First-principles data

C3MoSiTa [P3m1, trigonal] by optB88-vdW -> density of states within about 0.2 eV of the Fermi level 0.524 states/eV per atom
Ir4Cu3 [R3], at 10 GPa by GGA-PBEsol -> density of states within about 0.2 eV of the Fermi level 0.921 states/eV per atom
BaPtN [P42/mmc] by AM05 -> density of states within about 0.2 eV of the Fermi level 0.292 states/eV per atom
Cu5Pd [R32] by AM05 -> density of states within about 0.2 eV of the Fermi level 0.345 states/eV per atom